| crystal | space group | system | functional | remark | result |
|---|---|---|---|---|---|
| CaNi3Sn2 | P6_3/mmc, hexagonal | - | r²SCAN | - | unscreened plasma frequency 4.62 eV; rms electron group velocity at EF 5.59 ×10⁵ m/s; λ × ρ0 13.9 ×10⁻¹⁶ Ω m²; minimum plasma energy ħω_p 1.93 eV; plasma frequency along the direction where it is highest 5.49 eV; ρ × λ (best axis) 10.3 ×10⁻¹⁶ Ω m² |
| K2LaNpS4 | P2/m | - | r²SCAN+rVV10 | - | V/N 27.9 Å3/atom |
| In2Ga2P2SbAs | P2 | - | r²SCAN+rVV10 | - | formation energy -0.30 eV/atom |
| Ca2CuRhN2 | Pmmm, orthorhombic | - | r²SCAN | - | imaginary part of the dielectric constant due to interband transitions at 0.5 eV 12; imaginary part of the dielectric constant due to interband transitions at 0.75 eV 8.0; imaginary part of the dielectric constant due to interband transitions at 1 eV 10; imaginary part of the dielectric constant due to interband transitions at 1.25 eV 6.3; imaginary part of the dielectric constant due to interband transitions at 1.5 eV 4.3; imaginary part of the dielectric constant due to interband transitions at 2 eV 4.1 |
| CuPdSnS4 | Imma, orthorhombic | - | HSE | - | highest Pd on-site moment magnitude within atom-centered spheres 0.44 Bohr magnetons; highest S on-site moment magnitude within atom-centered spheres 0.11 Bohr magnetons |
| ordered In0.25Ga0.5Al0.25Sb | P-42m, tetragonal | (001) biaxial strain, ε = -1% | SevenNet-l3i5 (machine-learned potential) | - | lowest optical-branch frequency at the BZ center (negative for an imaginary mode) 46.80 cm-1 |
| FrTl2IF2 | P2_1/m, monoclinic | - | r²SCAN+rVV10 | - | electric field gradient Vzz at F 3.57 ×10²¹ V/m²; ηQ(F) 0.53 |
| YMn2Ga2C | P4/mmm, tetragonal | -1% [100] uniaxial strain | HSE | - | lowest optical-branch frequency at the BZ center (negative for an imaginary mode) 136.3 cm-1 |
| CoO2 | R-3m | - | r²SCAN+U+rVV10 | - | area-normalized exfoliation energy 22.5 meV Å⁻² |
| Y5Sn3 | I4/mcm | (100) surface, 11.9 Å film | HSE | - | electronic density of states near the Fermi level (within about 0.2 eV) 0.706 states/eV per atom |
| V2Pt3Zn | P4/mmm, tetragonal | (110) biaxial strain, ε = -0.8% | PET-OMat-S (machine-learned potential) | - | ΔE vs. the undeformed cell 1.614 meV per atom; avg. in-plane stress (+ = tension) -2.292 GPa |
| Cmcm Al2TiO5(010) on P-3m1 SnS2(0001) | - | - | r²SCAN+rVV10 with HSE06 band edges | - | valence band offset ΔEv (positive if lower in SnS2) -1.57 eV; conduction band offset ΔEc (positive if lower in SnS2) 0.87 eV |
| Nb3VMo8 | Immm | - | r²SCAN | - | perceptual lightness L* 81; a* -1; b* (CIELAB color) 0.00; C* 1 |
| CrV5O12 | C2 | - | r²SCAN+U | - | stiffness matrix element C46 -7.2 GPa |
| Ta2RuPd6 | C2/m, monoclinic | - | r²SCAN | - | imaginary part of the dielectric constant due to interband transitions at 3 eV 22; imaginary part of the dielectric constant due to interband transitions at 5 eV 9.2 |
| CsAuF6 | R-3, rhombohedral | - | r²SCAN | doubtful: two programs disagree under PBEsol | V/N 17.8 Å3/atom |